Simulation summary

Calculations on SrCaZnSbAs (Cmc21) with r2SCAN+rVV10 yield a constant-volume heat capacity at 50 K of 48.0 J/(mol K), a constant-volume heat capacity at 100 K of 91.5 J/(mol K), a constant-volume heat capacity at 200 K of 114.5 J/(mol K), a constant-volume heat capacity at 298 K of 120.0 J/(mol K), a constant-volume heat capacity at 600 K of 123.5 J/(mol K) and a constant-volume heat capacity at 1000 K of 124.5 J/(mol K).

With r2SCAN meta-GGA, we obtain for trigonal AlSiP (P3m1) a constant-volume heat capacity at 50 K of 7.5 J/(mol K), a constant-volume heat capacity at 100 K of 23.7 J/(mol K), a constant-volume heat capacity at 200 K of 48.9 J/(mol K), a constant-volume heat capacity at 298 K of 60.6 J/(mol K), a constant-volume heat capacity at 600 K of 70.8 J/(mol K) and a constant-volume heat capacity at 1000 K of 73.2 J/(mol K).

With r2SCAN meta-GGA, we obtain for monoclinic Ag2Cu2TeO6 (C2/m) a constant-volume heat capacity at 50 K of 57 J/(mol K), a constant-volume heat capacity at 100 K of 104 J/(mol K), a constant-volume heat capacity at 200 K of 177 J/(mol K), a constant-volume heat capacity at 298 K of 218 J/(mol K), a constant-volume heat capacity at 600 K of 257 J/(mol K) and a constant-volume heat capacity at 1000 K of 268 J/(mol K).

With r2SCAN+U, we obtain for monoclinic Ca2Mn3O8 (C2/m) a constant-volume heat capacity at 50 K of 17 J/(mol K), a constant-volume heat capacity at 100 K of 69 J/(mol K), a constant-volume heat capacity at 200 K of 174 J/(mol K), a constant-volume heat capacity at 298 K of 235 J/(mol K), a constant-volume heat capacity at 600 K of 296 J/(mol K) and a constant-volume heat capacity at 1000 K of 313 J/(mol K).

Calculations on rhombohedral SiO2 (R-3) with r2SCAN meta-GGA yield a constant-volume heat capacity at 50 K of 6.9 J/(mol K), a constant-volume heat capacity at 100 K of 16.5 J/(mol K), a constant-volume heat capacity at 200 K of 32.7 J/(mol K), a constant-volume heat capacity at 298 K of 44.1 J/(mol K), a constant-volume heat capacity at 600 K of 62.1 J/(mol K) and a constant-volume heat capacity at 1000 K of 69.6 J/(mol K). Measurements on SiO2 (α) find a heat capacity of 44.43 J/(mol K) (298 K).

With r2SCAN meta-GGA, we obtain for Sc2GeS4 (Pnma) a constant-volume heat capacity at 50 K of 38.5 J/(mol K), a constant-volume heat capacity at 100 K of 91.7 J/(mol K), a constant-volume heat capacity at 200 K of 142.8 J/(mol K), a constant-volume heat capacity at 298 K of 158.9 J/(mol K), a constant-volume heat capacity at 600 K of 170.8 J/(mol K) and a constant-volume heat capacity at 1000 K of 172.9 J/(mol K).

Calculations on monoclinic La2MgSnO6 (P2_1/c) with r2SCAN meta-GGA yield a constant-volume heat capacity at 50 K of 33 J/(mol K), a constant-volume heat capacity at 100 K of 87 J/(mol K), a constant-volume heat capacity at 200 K of 163 J/(mol K), a constant-volume heat capacity at 298 K of 200 J/(mol K), a constant-volume heat capacity at 600 K of 235 J/(mol K) and a constant-volume heat capacity at 1000 K of 244 J/(mol K).

Calculations on orthorhombic Ba2CoF6 (Cmce) with r2SCAN+U yield a constant-volume heat capacity at 50 K of 49.5 J/(mol K), a constant-volume heat capacity at 100 K of 119.7 J/(mol K), a constant-volume heat capacity at 200 K of 182.7 J/(mol K), a constant-volume heat capacity at 298 K of 203.4 J/(mol K), a constant-volume heat capacity at 600 K of 218.7 J/(mol K) and a constant-volume heat capacity at 1000 K of 222.3 J/(mol K).

Calculations on CoNiSi4 (P4/mmm) with r2SCAN meta-GGA yield a constant-volume heat capacity at 50 K of 9.6 J/(mol K), a constant-volume heat capacity at 100 K of 44.4 J/(mol K), a constant-volume heat capacity at 200 K of 101.4 J/(mol K), a constant-volume heat capacity at 298 K of 124.8 J/(mol K), a constant-volume heat capacity at 600 K of 142.8 J/(mol K) and a constant-volume heat capacity at 1000 K of 147.0 J/(mol K).

With r2SCAN meta-GGA, we obtain for hexagonal SmPO4 (P6_422) a constant-volume heat capacity at 50 K of 18.0 J/(mol K), a constant-volume heat capacity at 100 K of 46.2 J/(mol K), a constant-volume heat capacity at 200 K of 80.4 J/(mol K), a constant-volume heat capacity at 298 K of 100.2 J/(mol K), a constant-volume heat capacity at 600 K of 130.2 J/(mol K) and a constant-volume heat capacity at 1000 K of 141.6 J/(mol K).

Calculations on cubic CoRh2O4 (Fd-3m) with r2SCAN+U yield a constant-volume heat capacity at 50 K of 11.9 J/(mol K), a constant-volume heat capacity at 100 K of 42.7 J/(mol K), a constant-volume heat capacity at 200 K of 96.6 J/(mol K), a constant-volume heat capacity at 298 K of 128.8 J/(mol K), a constant-volume heat capacity at 600 K of 161.0 J/(mol K) and a constant-volume heat capacity at 1000 K of 169.4 J/(mol K).

With r2SCAN meta-GGA, we obtain for rhombohedral Mg3TeO6 (R3) a constant-volume heat capacity at 50 K of 11 J/(mol K), a constant-volume heat capacity at 100 K of 51 J/(mol K), a constant-volume heat capacity at 200 K of 132 J/(mol K), a constant-volume heat capacity at 298 K of 179 J/(mol K), a constant-volume heat capacity at 600 K of 228 J/(mol K) and a constant-volume heat capacity at 1000 K of 241 J/(mol K).